{"compound": "Au4Hf", "space_group": "Fmmm, orthorhombic", "method": "HSE", "density of states N(E) averaged over approximately E_F ± 0.4 eV [states/eV per atom]": 0.311}
{"compound": "B4Ga3N4P3", "space_group": "R3m, rhombohedral", "system": "on the lattice of Al3B4N4P3", "method": "MS-B86bl", "density of states N(E) averaged over approximately E_F ± 0.4 eV [states/eV per atom]": 0.097}